Calculated properties

PbEu3S4 (Cmmm) / r²SCAN+rVV10 / unit cell volume (16 atoms): 407.8 Å³
W8Nb (I4/mmm, tetragonal) / PBEsol / unit cell volume (18 atoms): 285.9 Å³
VO2H (Pc, monoclinic) / r²SCAN+U+rVV10 / unit cell volume: 65.84 Å³ / number of atoms in the cell: 8
Sb2Ga2PAs3 (Pmm2, orthorhombic) / r2SCAN / unit cell volume: 216.0 Å³ / number of formula units Z: 1
Ti3C2N (Immm, orthorhombic) / OFR2 / unit cell volume (12 atoms): 118.1 Å³
GaAuSiF6 (P3, trigonal) / r2SCAN / unit cell volume (Z = 8): 1093 Å³
CuZr (Pm-3m) / PBE / unit cell volume (Z = 1): 34.99 Å³
CuLi2As (Fm-3m, cubic) / PW91 / unit cell volume (16 atoms): 219.5 Å³
InCsI2 (P-3m1, trigonal) / MACE-MPA-0 (machine-learned potential) / unit cell volume: 206.5 Å³ / number of formula units Z: 1 / volume per atom: 51.63 Å³
Nb2WO7 (I-4m2) / r2SCAN / unit cell volume: 269.0 Å³ / number of formula units Z: 2
Ti2Cu3 (P4/nmm) / MACE-MPA-0 (machine-learned potential) / unit cell volume: 138.7 Å³ / number of formula units Z: 2
Pt2Ag3Au3 (Fmmm) / PET-OMAD-S (machine-learned potential) / unit cell volume (Z = 4): 518.6 Å³ / volume per atom: 16.20 Å³
TiWO4 (Cmcm) / r²SCAN+rVV10 / unit cell volume: 512.2 Å³ / number of formula units Z: 8 / volume per atom: 10.67 Å³
Nb2Si (Pnma, orthorhombic) / r2SCAN / unit cell volume (Z = 4): 198.0 Å³ / volume per atom: 16.50 Å³
TiCuO3 (P-1, triclinic) / HSEsol / unit cell volume: 102.0 Å³ / number of atoms in the cell: 10
NiPdPt2Si4 (Pm, monoclinic) / LDA / unit cell volume (8 atoms): 111.0 Å³
γ-Be2BO3F / r2SCAN / unit cell volume (hexagonal axes, Z = 3): 212.7 Å³
Ga3PAs2 (Cc) / PET-OMat-S (machine-learned potential) / unit cell volume (24 atoms): 546.7 Å³
Sc2CaSiO6 (Cc, monoclinic) / HSE06 / unit cell volume (40 atoms): 504.3 Å³ / volume per atom: 12.61 Å³
InSe (Pnnm, orthorhombic) / PBE (remark: doubtful: it relaxed to a cell whose proportions differ from the given one's by over 8%) / unit cell volume: 227.0 Å³ / number of formula units Z: 4 / volume per atom: 28.38 Å³
RbCa2Mo2O8(OH)·H2O (P1, triclinic) / HSE06 / unit cell volume (18 atoms): 266.4 Å³
PbSnIn2 (I-4m2, tetragonal) / LDA / unit cell volume: 210.1 Å³ / number of atoms in the cell: 8
La5SeP4 (R-3m, rhombohedral) / PBEsol / unit cell volume (hexagonal axes, Z = 3): 805.8 Å³
ferberite (WFeO4) / PBE+U / unit cell volume (12 atoms): 140.0 Å³ / volume per atom: 11.67 Å³
RhY6Se5 (C2/m, monoclinic) / r2SCAN / unit cell volume (Z = 2): 585.1 Å³
Sc3Y2N5 (Immm, orthorhombic) / PBE / unit cell volume: 257.4 Å³ / number of formula units Z: 2
ZnHgCdS3 (P3m1, trigonal) / PBE / unit cell volume: 146.1 Å³ / number of atoms in the cell: 6
Sc7P3 (P6_3mc, hexagonal) / r2SCAN / unit cell volume: 395.9 Å³ / number of formula units Z: 2 / volume per atom: 19.79 Å³
Fr2RbAlCl6 (Fm-3m) / r²SCAN+rVV10 / unit cell volume (Z = 4): 1252 Å³
InPO4·H2O (P-1, triclinic) / HSE06 / unit cell volume (Z = 2): 188.8 Å³
Hf5SiN8 (R-3m, rhombohedral) / PBE / unit cell volume (hexagonal axes): 526.4 Å³ / number of formula units Z: 3
Ba3Bi2 (R-3c) / PBEsol / unit cell volume (hexagonal axes, Z = 6): 1559 Å³